We ran DFT (r2SCAN) on Cu4MnPd (space group C2/m) and found that its shear modulus G is 54.0 GPa, its Young's modulus E is 145 GPa, its negative ratio of transverse to axial strain is 0.34, its mass density is 9.10 g/cm3, its modulus of hydrostatic compression is 151 GPa and its AU is 1.7.

When AgNiO12P4 (space group C2/c) is calculated with r2SCAN+U, the mh at 11° to the (001) plane normal is 7.9 m_e, the hole eff. mass (11° from a) is 9.8 m_e and the hole mass along the b-axis is 12 m_e.

When Hf6InTi (space group P4/mmm) is calculated with DFT (r2SCAN), the nearest-neighbour spacing d(Hf–Hf) is 3.08 Å, the closest Hf–Ti contact distance is 3.08 Å and the closest Hf–In contact distance is 3.10 Å.

We ran r2SCAN+rVV10 on Ge43Si24Se33 glass (remark: a learned potential made the glass) and found that its ε∞ is 13.9 and its εs is 18.6.

We ran r2SCAN+U on SrWF6 (space group R-3) and found that its electric field gradient Vzz at F is 8.65 ×10²¹ V/m² and its EFG asymmetry parameter η at the F site is 0.32.

We ran DFT (r2SCAN) on Gd2O7Ti2 pyrochlore and found that its magnetic moment is 0.00 μB per atom.

We ran a fit to the RPA's screening (on r2SCAN's bands) on LaY2BiTa2O12 (space group P2/c) and found that its range-separation parameter of the model dielectric function is 1.41 Å⁻¹.

We ran DFT (r2SCAN) on Fe66Zr16B18 glass (remark: a learned potential made the glass) and found that its ρ is 7.16 g/cm3.